Simulation summary

ZrPd₂Be (Fm3̄m, No. 225)
functional: r2SCAN
net magnetic moment: 0.00 μB per formula unit

Bi₂Cu₄Te₃Se₂ (R3̄m, No. 166)
functional: HSEsol
net magnetic moment: 0.00 μB per formula unit

Mo2FeB2 (P4/mbm)
functional: PBE
remark: other calculations of this phase find no net moment
net magnetic moment: 1.84 μB per formula unit

Ba₃Rh₄Ge₄ (I4̄3m, No. 217)
functional: PBEsol
net magnetic moment: 0.00 μB per formula unit

KZn4SnAs2 (P4/mmm)
functional: PBEsol
net magnetic moment: 0.00 μB per formula unit

Mn₂In₂O₇ (Fd3̄m, No. 227)
functional: r2SCAN+U
net magnetic moment: 6.00 μB per formula unit

YIr₂Si₂ (P4/nmm, No. 129)
functional: r2SCAN
net magnetic moment: 0.00 μB per formula unit

Mo₂PtCo (P3m1, No. 156)
functional: r2SCAN
remark: another spin order may be lower
net magnetic moment: 1.51 μB per formula unit

PbTiI6 (P-31c)
functional: r2SCAN+rVV10
net magnetic moment: 0.00 μB per formula unit

K₂MgNiSi₂O₇ (P312, No. 149)
functional: r2SCAN+U
remark: the magnetic order is undecided
net magnetic moment: 2.00 μB per formula unit

K₃Cd₂F₇ (Cmc2₁, No. 36)
functional: r2SCAN
net magnetic moment: 0.00 μB per formula unit

HfTi₃O₈ (P2/c, No. 13)
functional: HSE06
net magnetic moment: 0.00 μB per formula unit